Simulation summary

[PBEsol with the coupling to phonons] AuAgPd₂H₂ in Cmmm, orthorhombic: Sommerfeld constant γ = 3.89 mJ/(mol K²)
[PBEsol with the coupling to phonons] Nb5W in P4/mmm: Sommerfeld constant γ = 32.50 mJ/(mol K²)